DFT results

crystal, symmetry, method, result
Rb2LiYBr6 elpasolite, -, hybrid DFT (HSE06), cell volume V 1337 Å³; number of atoms in the cell 40
monoclinic CuBiCl4, C2/m, PET-OMAD-S+D3(BJ) (machine-learned potential), unit-cell volume 277.6 Å³; number of atoms in the cell 12
TaAg5Pt3, Imm2, DFT (r2SCAN), unit-cell volume 299.8 Å³; number of atoms in the cell 18
IrPdGe2Si2, R-3m, DFT (r2SCAN), cell volume V (hexagonal axes) 298.5 Å³; number of atoms in the cell 18
monoclinic ScGa2AlN4, Pm, PET-OMat-S (machine-learned potential), volume of the conventional unit cell 97.37 Å³; number of atoms in the cell 8
monoclinic AgTiO2, C2/m, r2SCAN+U, cell volume (Z = 40) 2149 Å³
tetragonal NaLiMgSiTe4, I-4, DFT (r2SCAN), cell volume 517.4 Å³; number of atoms in the cell 16; volume per atom 32.34 Å³
rhombohedral Sc6BiO12, R-3, MACE-MPA-0 (machine-learned potential), unit-cell volume (hexagonal axes) 698.0 Å³; number of atoms in the cell 57